Calculated properties

Crystal & Symmetry & Method & E_f [eV atom⁻¹] \\
\hline
Na7O2I3 & No. 65 & r²SCAN+rVV10 & -1.43 \\
Li2(BF4)F & No. 141 & r2SCAN & -3.15 \\